At the DFT (r2SCAN) level, tetragonal bismuth aluminum oxide BiAlO$_{4}$ (I4$_{1}$md) shows a cell volume of 269.8 Å³ and a number of formula units Z of 4.

At the PET-OMAD-S (machine-learned potential) level, Ti2S (P63/mmc) shows a unit cell volume (Z = 2) of 92.92 Å³.

According to DFT (r2SCAN), triclinic CaLiBO$_{3}$ (P$\bar{1}$) has a conventional cell volume (Z = 2) of 132.8 Å³.

According to PET-OMat-S (machine-learned potential), monoclinic tin indium selenide Sn$_{2}$In$_{2}$Se$_{5}$ (Cm) has a unit cell volume of 508.4 Å³, a number of formula units Z of 2 and a volume per atom of 28.24 Å³.

At the SG4 level, orthorhombic scandium titanium nitride Sc$_{2}$TiN (Immm) shows a cell volume V of 132.6 Å³ and a number of atoms in the cell of 8.

According to DFT (r2SCAN), rhombohedral Re-Cr-Mn compound Re$_{2}$CrMn$_{3}$ (R$\bar{3}$m) has a unit cell volume (hexagonal axes, Z = 3) of 213.1 Å³.

At the r²SCAN+U level, Cs2TlUI8 (P-1) shows a volume of the unit cell of 629.2 Å³ and a number of atoms in the cell of 12.

According to DFT-PBEsol, rhombohedral palladium platinum arsenide PdPt$_{3}$As$_{8}$ (R$\bar{3}$) has a unit-cell volume (hexagonal axes) of 643.8 Å³, a number of atoms in the cell of 36 and a volume per atom of 17.88 Å³.

According to HSE03, tetragonal Y-Ti-Mo-Ir compound YTiMoIr$_{2}$ (I$\bar{4}$m2) has a unit-cell volume of 190.5 Å³, a number of atoms in the cell of 10 and a volume per atom of 19.05 Å³.

At the HSEsol level, Ge3SiO8 (Cmmm) shows a unit cell volume of 208.8 Å³, a number of atoms in the cell of 24 and a volume per atom of 8.700 Å³.

At the PET-OMat-S (machine-learned potential) level, monoclinic Ag$_{2}$CaSiSTe$_{3}$ (Cm) shows a volume of the unit cell (Z = 2) of 480.9 Å³ and a volume per atom of 30.06 Å³.

According to DFT (r2SCAN), LaThSc2Sb4 (R-3m) has a conventional cell volume (hexagonal axes) of 708.0 Å³ and a number of formula units Z of 3.